Calculated properties

crystal & symmetry & theory & remark & formation energy [eV per atom] & observed \\
\hline
YMn2Cu2As2Te2 & P-3m1, #164 & r2SCAN & - & -0.61 & - \\
intermetallic Y3ZnIn2 & P4/mmm, #123 & r2SCAN & - & -0.55 & - \\
intermetallic Ta5MoIr6 & Pm, #6 & MACE-MPA-0 (machine-learned potential) & - & -0.54 & - \\
intermetallic Fe3Au2 & P4/mmm, #123 & HSE06 & - & -0.02 & - \\
La3Au2 & I4/mmm & OFR2 & - & -0.64 & - \\
barium lead uranium sulfide Ba3PbUS6 & R-3c, #167 & r²SCAN+rVV10 & - & -1.99 & - \\
niobium iron nitride Nb3FeN & Cmcm, #63 & r2SCAN & - & -0.56 & - \\
Cd4Mg2Se5Te & Cm, #8 & PET-OMat-S (machine-learned potential) & - & -0.77 & - \\
cesium potassium selenide CsKSe & F-43m, #216 & mBEEF & - & -1.21 & - \\
AlTiAsO6 & P42nm, #102 & HSE06 & - & -2.40 & - \\
intermetallic Fe2RuGa & F-43m, #216 & r2SCAN & - & -0.14 & - \\
InGa2NAs2 & Imm2, #44 & r²SCAN+D3(BJ) & doubtful: it includes the strain energy of another functional's geometry & -0.22 & - \\
Zn8As5P & F-43m, #216 & r2SCAN & - & -0.14 & - \\
Sb2STe2 & P2/m & BEEF-vdW & - & -0.14 & - \\
lithium thallium bismuth bromide Li2TlBiBr6 & R-3, #148 & r²SCAN+rVV10 & - & -1.19 & - \\
intermetallic Y2ZnAl2 & C2/m, #12 & r2SCAN & - & -0.50 & - \\
NaLiCa4Sb2O2 & P-4m2, #115 & r²SCAN+rVV10 & - & -1.85 & - \\
manganese palladium platinum oxide MnPdPt2O6 & R3, #146 & r²SCAN+U & - & -0.89 & - \\
strontium calcium lead bromide SrCaPbBr6 & P42nm, #102 & r²SCAN+rVV10 & - & -1.88 & - \\
gallium molybdenum sulfide GaMo4S8 & F-43m, #216 & vdW-DF2 & - & -0.83 & - \\
Th3Sb2Te & Immm, #71 & r2SCAN & - & -1.13 & - \\
Ni7Zn3 & Cmmm & r2SCAN & - & -0.12 & - \\
intermetallic Rh4AuIn5 & P4/mmm, #123 & r2SCAN & - & -0.43 & - \\
strontium lithium phosphide SrLiP & P63/mmc, #194 & HSE06 & - & -1.08 & - \\
Rb2Ga2Si3O10 & C2, #5 & r2SCAN & - & -2.65 & - \\
strontium aluminum tin oxide SrAl2SnO6 & P-3m1, #164 & rev-vdW-DF2 & - & -2.57 & - \\
intermetallic ZrIrGa5 & P4/mmm, #123 & MACE-MPA-0 (machine-learned potential) & - & -0.49 & - \\
Sn3Se4Te2 & P3m1, #156 & LDA & doubtful: it relaxed to a cell whose proportions differ from the given one's by over 8% & -0.26 & - \\
silver manganese chloride Ag2MnCl6 & R-3, #148 & r²SCAN+U+rVV10 & - & -0.83 & - \\
Ag6MgF12 & R-3 & r2SCAN & - & -1.67 & - \\
cubic La2O3 & Ia-3, #206 & PBE+D3 & - & -3.47 & La2O3 (P-3m1): formation enthalpy = -447 kcal/mol (298 K) \\
intermetallic MnNi12Zn3 & P4/mmm, #123 & r2SCAN & - & -0.13 & - \\